compound, space group, method, E_form [eV per atom]
Y₇Cu₃Te₁₂, P1, r2SCAN+rVV10, -1.3